Simulation summary

We ran r2SCAN+rVV10 on C16H13BrN2O4S (space group P-1) and found that its dNN(C–Br) is 1.89 Å.

When P on Si's site next to a vacancy of Si in HfSiO4 (space group I41/amd) is calculated with HSE06 (remark: P_Si–v_Si can rearrange into a lower defect), the μ_spin(q = 0) is 1 Bohr magnetons.

When YTeO3(NO3) (space group Cmce) is calculated with r2SCAN+rVV10, the rms vibrational amplitude of yttrium along a single axis at T = 0 K is 0.038 Å, the rms vibrational amplitude of nitrogen along a single axis at T = 0 K is 0.059 Å, the rms vibrational amplitude of tellurium along a single axis at T = 0 K is 0.033 Å and the rms vibrational amplitude of oxygen along a single axis at T = 0 K is 0.069 Å.

We ran HSE06 on ZrTiTa2Mo6 (space group Amm2) and found that its mean density of states in a window of roughly ±0.4 eV centred on EF is 0.696 states/eV per atom.

We ran r2SCAN on SnPd2Y (space group Fm-3m) and found that its mean Y Bader volume is 14.0 Å³, its mean Pd Bader volume is 20.8 Å³ and its mean Sn Bader volume is 21.3 Å³.

When ZrHSI (space group R3m) is calculated with r2SCAN+rVV10, the theoretical direct band gap with SOC is 2.23 eV.

When Li4OBr2 (space group I4/mmm) is calculated with r2SCAN (remark: doubtful), the reciprocal of the direction-averaged inverse hole effective mass is 2.477 m_0.

When AlGa2AgSr (space group I-4m2) is calculated with r2SCAN, the CIE L* is 78, the CIELAB a* is -4, the b* coordinate in CIELAB colour space is -4 and the CIELAB chroma C* is 6.

When NaN3 (space group R-3m) is calculated with r2SCAN shifted to the HSE06 gap, the RI (long-wavelength limit) is 1.71, the optical dielectric constant is 2.91, the n(589 nm) is 1.74, the long-wavelength refractive-index anisotropy is 0.841, the birefringence Δn at 589 nm is 0.912 and the E_onset (direct absorption, α = 1/μm) is 6.06 eV. In the lab, it shows a refractive index of 1.52 (along c), an electronic permittivity of 2.2 and a size of the birefringence of 0.36 (at 589 nm).

When In2NiSr2 (space group C2/m) is calculated with r2SCAN, the ħω_p is 3.16 eV, the Fermi-surface rms average of vF is 4.44 ×10⁵ m/s, the product of resistivity and mean free path is 23.6 ×10⁻¹⁶ Ω m², the smallest principal plasma frequency is 1.75 eV, the max. plasma freq. is 4.54 eV and the ρ0λ along the best axis is 12.2 ×10⁻¹⁶ Ω m².

We ran r2SCAN+rVV10 on CeBaP2 (space group R-3m) and found that its electron DOS effective mass is 20 m_0, its effective density of states for electrons at T = 300 K is 2.3e+21 cm⁻³, its energy difference between the first and second conduction bands is 0.02 eV, its hole effective mass is 1.2 m_0, its density-of-states mass md* for holes is 3.1 m_0 and its effective density of states in the valence band at 300 K is 1.4e+20 cm⁻³.

When electrons in InMg2AgTe4 (space group I-42m) is calculated with r2SCAN+SOC, the largest ratio of power factor to scattering time at 300 K is 4.2 ×10¹⁰ W/(m K² s), the largest ratio of power factor to scattering time at 600 K is 14 ×10¹⁰ W/(m K² s) and the largest ratio of power factor to scattering time at 900 K is 24 ×10¹⁰ W/(m K² s).

We ran rSCAN on CsCl-type GaRh and found that its mean density of states in a window of roughly ±0.2 eV centred on EF is 0.388 states/eV per atom and its average vF is 4.760 10⁵ m/s.

When NiK3F6 (space group I4/m) is calculated with r2SCAN+U shifted to the HSE06 gap, the RI (long-wavelength limit) is 1.48, the optical dielectric constant is 2.18, the n(589 nm) is 1.49, the long-wavelength refractive-index anisotropy is 0.070, the birefringence Δn at 589 nm is 0.079 and the Abbe number is 41.

We ran r2SCAN+rVV10 on Fm-3m YN(100) on I4/mmm Ba2HfS4(001) and found that its work of separation W_sep is 0.54 J/m², its minimum interfacial distance is 3.08 Å and its potential step due to the interface dipole is 0.21 eV.

When Pb3CdF8 (space group Pm-3m) is calculated with r2SCAN, the energy separation ΔE to the next valence band is 0.00 eV.

We ran r2SCAN with HSE06 band edges on a Rh_i center in Rh2O3 (space group Pbcn) and found that its E(0/+) - E_VBM is 1.82 eV and its E_CBM - E(0/+) is 0.72 eV.

We ran G0W0 from r2SCAN on Mo3RbS3 (space group P63/m) (remark: a lower bound) and found that its G0W0 hole lifetime at 2 eV is 32.9 fs and its hole λ_inel (2 eV, G₀W₀) is 6.3 nm.

We ran r2SCAN on AgHfB2O6 (space group C2/c) and found that its AFM ordering temperature (TN) is 27 K, its T_MFA is 90 K, its paramagnetic Curie–Weiss temperature is -85 K, its bandwidth of the spin-wave dispersion is 48 meV, its maximum magnon velocity is 21 km s⁻¹ and its slowest spin-wave velocity vsw is 5.6 km s⁻¹.

We ran r2SCAN on BaNb2O3(AsO4)2 (space group R-3c) and found that its lattice thermal conductivity along the most conductive direction at 300 K (BTE, r2SCAN) is 1.36 W/(m K).

We ran r2SCAN on MnRhPd6 (space group C2/m) and found that its ħω_p is 3.80 eV, its Fermi-surface rms average of vF is 2.96 ×10⁵ m/s, its product of resistivity and mean free path is 13.5 ×10⁻¹⁶ Ω m², its smallest principal plasma frequency is 3.68 eV, its max. plasma freq. is 3.90 eV and its ρ0λ along the best axis is 12.5 ×10⁻¹⁶ Ω m².

When UNCl (space group P4/nmm) is calculated with r2SCAN, the B/G is 1.78, the longitudinal acoustic velocity is 4.11 km s⁻¹, the vt is 2.33 km s⁻¹, the average sound speed v_avg is 2.59 km s⁻¹, the ΘD is 293 K and the minimum lattice thermal conductivity is 0.71 W/(m K).

When Mg2TlRb2Br7 (space group I4/mmm) is calculated with r2SCAN+rVV10, the in-plane electron effective mass m*ab is 0.35 m_0 and the electron effective mass along the c axis is 1.5 m_0.

When a V_Zn center in SnZn2Se4 (space group I-4) (Wyck. 2a, frac. coords. 0 0 0, most defect-favoring growth limit) is calculated with r2SCAN+rVV10 with HSE06 band edges (remark: further charges may be stable), the E_f(q = 0, EF = E_VBM) is 1.70 eV, the E_f(q = -1, EF = E_VBM) is 2.28 eV and the E_f(q = -2, EF = E_VBM) is 3.21 eV.

When the (001) surface of AuTa8 (space group I4/mmm) (d_slab = 6.8 Å) is calculated with mTASK, the mean density of states in a window of roughly ±0.2 eV centred on EF is 0.934 states/eV per atom.

When Zn3La3Si2 (space group Cmcm) is calculated with r2SCAN, the B0 is 62 GPa.

We ran r2SCAN on BeBaO2 (space group Cmce) and found that its theoretical density is 5.69 g/cm3, its decomposition energy ΔEd (compound minus competing phases) is -8 meV/atom and its cohesion energy is 5.80 eV atom⁻¹.

We ran r2SCAN on Ni4TiZr2P4 (space group Pm) and found that its B0 is 167 GPa.

We ran r2SCAN on PdEuSb (space group Pnma) (remark: metallic, and in good metals electrons carry most of the heat) and found that its B/G is 2.07, its longitudinal acoustic velocity is 3.75 km s⁻¹, its vt is 2.03 km s⁻¹, its average sound speed v_avg is 2.27 km s⁻¹, its ΘD is 235 K and its minimum lattice thermal conductivity is 0.53 W/(m K).

When Hg3MgS2Te2 (space group R3m) (-1% isotropic strain within the (0001) plane) is calculated with PBEsol, the total energy per atom referenced to zero strain is 1.431 meV/atom and the average in-plane stress (tensile positive) is -0.783 GPa.

When Ru4NbZr3 (space group Pmmm) is calculated with r2SCAN, the interband ε2 at 0.5 eV is 73, the interband ε2 at 0.75 eV is 44, the interband ε2 at 1 eV is 30, the interband ε2 at 1.25 eV is 27, the interband ε2 at 1.5 eV is 24 and the interband ε2 at 2 eV is 25.

We ran r2SCAN on ZnIr3V2 (space group P4/mmm) and found that its mean density of states in a window of roughly ±0.2 eV centred on EF is 0.855 states/eV per atom.